{"formula": "trigonal Ba3 Sn8", "sg": "P-3m1, trigonal", "xc": "LDA", "ΔEf [eV/atom]": -0.44}
{"formula": "orthorhombic Au1 Cu1 Mn1", "sg": "Pnma, orthorhombic", "xc": "r2SCAN", "ΔEf [eV/atom]": -0.18}
{"formula": "hexagonal B4 C3 Ta3 W2", "sg": "P-6m2, hexagonal", "xc": "r2SCAN", "ΔEf [eV/atom]": -0.47}
{"formula": "hexagonal Ba2 I1 Ir1 Pd1", "sg": "P-6m2, hexagonal", "xc": "r2SCAN+rVV10", "ΔEf [eV/atom]": -0.92}